Calculations on CaLa2B10O19 (space group C2) with r2SCAN shifted to the HSE06 gap yield a direct absorption onset at α = 1 μm⁻¹ of 7.65 eV, a computed absorption edge offset above Eg of 0.07 eV, a direct absorption onset at α = 10 μm⁻¹ of 7.81 eV, an α_dir(589 nm) of 0.00 per μm and a photovoltaic efficiency limit of a 0.5 μm film from direct optical transitions of 0.0 %.